Calculations on monoclinic AlB2N3 (C2/m) with r²SCAN+rVV10 yield a unit cell volume (24 atoms) of 246.8 Å³ and a volume per atom of 10.29 Å³.

With PET-OMat-S (machine-learned potential), we obtain for rhombohedral lithium hexafluoroferrate(III) (R-3) a unit cell volume (hexagonal axes) of 655.4 Å³ and a number of formula units Z of 6.

Calculations on Sc3Ru2NiSn3 (P-62m) with DFT (r2SCAN) yield a unit cell volume (9 atoms) of 163.3 Å³.

With DFT (r2SCAN), we obtain for rhombohedral Cu7O4 (R-3m) a unit cell volume (hexagonal axes) of 441.2 Å³ and a number of atoms in the cell of 33.

Calculations on TaPd2Cu (Pmmn) with DFT (r2SCAN) yield a unit cell volume of 116.4 Å³ and a number of atoms in the cell of 8.

With r²SCAN+U, we obtain for monoclinic PrFeGe2O7 (P21/c) a unit cell volume of 561.9 Å³ and a number of atoms in the cell of 44.

With DFT (PBEsol), we obtain for orthorhombic ordered Mg0.4Zn0.6Pt (Pmmm) a unit cell volume (10 atoms) of 144.6 Å³.

With DFT (r2SCAN), we obtain for tetragonal MgPt2Ga (I4/mmm) a unit cell volume (Z = 2) of 119.4 Å³.

With MACE-MPA-0 (machine-learned potential), we obtain for hexagonal CuAl6Si2 (P-62m) a unit cell volume of 142.2 Å³, a number of atoms in the cell of 9 and a volume per atom of 15.80 Å³.

With DFT (PBEsol), we obtain for rocksalt tin monotelluride (Fm-3m) a unit cell volume of 248.8 Å³, a number of formula units Z of 4 and a volume per atom of 31.10 Å³.

Calculations on Be3Al2B3P3O18 (P-62c) with hybrid DFT (HSE06) yield a unit cell volume (58 atoms) of 584.1 Å³ and a volume per atom of 10.07 Å³.

Calculations on trigonal BaZn2CTe (P3m1) with PET-MAD-S 1.6 (machine-learned potential) yield a unit cell volume of 110.9 Å³, a number of atoms in the cell of 5 and a volume per atom of 22.18 Å³.

Calculations on hexagonal ScZr2N3 (P63mc) with DFT (r2SCAN) yield a unit cell volume of 142.1 Å³, a number of formula units Z of 2 and a volume per atom of 11.84 Å³.

Calculations on monoclinic NiCu3 (C2/m) with EAM (force field) yield a unit cell volume of 92.77 Å³, a number of atoms in the cell of 8 and a volume per atom of 11.60 Å³.

With AM05, we obtain for wurtzite cadmium(II) selenide a unit cell volume (4 atoms) of 113.5 Å³.

Calculations on Ag3Sb (Pmmn) with r²SCAN-L yield a unit cell volume (8 atoms) of 159.1 Å³.

Calculations on RbCu4P2 (R-3m) with DFT (r2SCAN) yield a unit cell volume (hexagonal axes, Z = 3) of 361.8 Å³.

Calculations on orthorhombic W2SO9 (Cmmm) with SevenNet-0 (machine-learned potential) yield a unit cell volume of 327.7 Å³ and a number of atoms in the cell of 24.

Calculations on orthorhombic Ga6P5As (C222) with DFT (PBEsol) yield a unit cell volume (24 atoms) of 491.6 Å³ and a volume per atom of 20.48 Å³.

With DFT (r2SCAN), we obtain for rhombohedral In6GaAs7 (R3m) a unit cell volume (hexagonal axes, Z = 3) of 1163 Å³ and a volume per atom of 27.69 Å³.

With DFT (r2SCAN), we obtain for orthorhombic W2Ti (Cmmm) a unit cell volume (12 atoms) of 190.1 Å³.

With DFT (PBEsol), we obtain for tetragonal SrAgNiAs2 (I-4m2) a unit cell volume of 191.4 Å³, a number of atoms in the cell of 10 and a volume per atom of 19.14 Å³.

Calculations on cubic Nb6TeSe (Pm-3) with DFT (r2SCAN) yield a unit cell volume of 141.2 Å³, a number of formula units Z of 1 and a volume per atom of 17.65 Å³.

With DFT (PBEsol), we obtain for monoclinic Ba2ZrBiO6 (P21/c) a unit cell volume of 310.0 Å³ and a number of formula units Z of 2.

With SevenNet-0 (machine-learned potential), we obtain for Cu2Sb-type dimanganese antimonide (remark: not the ground state) a unit cell volume (Z = 2) of 99.91 Å³.

With DFT (PBEsol), we obtain for VMo2CrN4 (P-6m2) a unit cell volume of 71.55 Å³ and a number of formula units Z of 1.

With DFT (r2SCAN), we obtain for tetragonal InGa2PSb2 (I-4m2) a unit cell volume of 332.3 Å³, a number of formula units Z of 2 and a volume per atom of 27.69 Å³.

Calculations on triclinic CsSnSe3 (P-1) with DFT (r2SCAN) yield a unit cell volume (Z = 2) of 363.8 Å³.

With DFT (LDA), we obtain for SrCaO2 (P4/mmm) a unit cell volume (4 atoms) of 59.46 Å³.

Calculations on CaGa2 (P6/mmm) with DFT (PBEsol) yield a unit cell volume (3 atoms) of 64.14 Å³.

With WC, we obtain for hexagonal La2AgCuSi2 (P-6m2) a unit cell volume of 131.6 Å³, a number of atoms in the cell of 6 and a volume per atom of 21.94 Å³.

Calculations on HfRhGe (Pnma) with PET-OMAD-S (machine-learned potential) yield a unit cell volume of 193.0 Å³, a number of atoms in the cell of 12 and a volume per atom of 16.08 Å³.